First-principles data

## Hf-Ni-Rh-Zn compound HfNiRhZn (space group I-4m2, no. 119)
DFT (r2SCAN) results
volume of the conventional unit cell: 115.3 Å³
number of formula units Z: 2
volume per atom: 14.41 Å³

## potassium bismuth copper bromide (KBiCuBr6) (space group C2, no. 5)
r²SCAN+rVV10 results
conventional cell volume: 599.6 Å³
number of formula units Z: 2

## copper cobalt fluoride (CuCoF5) (space group C2/c, no. 15)
r²SCAN+U results
unit cell volume: 348.6 Å³
number of atoms in the cell: 28
volume per atom: 12.45 Å³

## CdZnSeTe (space group P3m1)
MACE-MPA-0 (machine-learned potential) results
volume of the unit cell: 239.6 Å³
number of formula units Z: 2

## zinc-blende CdSe (space group F-43m)
hybrid DFT (HSE06) results
volume of the unit cell (8 atoms): 231.9 Å³

## hafnium ruthenium palladium phosphide (Hf2RuPdP2) (space group Cm, no. 8)
hybrid DFT (HSE06) results
unit cell volume: 208.7 Å³
number of atoms in the cell: 12
volume per atom: 17.39 Å³

## Ti-Ta-Ru compound Ti2TaRu (space group Fm-3m, no. 225)
DFT (PBE) results
unit cell volume (16 atoms): 254.4 Å³

## Fe-Ga-Al compound Fe6Ga2Al (space group P-3m1, no. 164)
DFT (r2SCAN) results
cell volume: 223.0 Å³
number of atoms in the cell: 18
volume per atom: 12.39 Å³